Computed values

formula	symmetry	method	Im ε_inter at ħω = 3 eV	Im ε_inter at ħω = 5 eV
SrCaAgGe	F-43m	r2SCAN meta-GGA	10	4.1